First-principles data

cubic carbon (space group Fd-3m, no. 227), C–Ge complex (C_{i}–Ge_{C}) | HSE06 | ε(+/0) − E_v 0.95 eV | E_c − ε(+/0) 4.35 eV | ε(0/-) − E_v 3.05 eV | E_c − ε(0/-) 2.25 eV
Ta2AlC(0001)/NaLuS2(10-14) | r2SCAN+rVV10 | minimum atom–atom distance between film and substrate 2.56 Å | interface dipole barrier 2.14 eV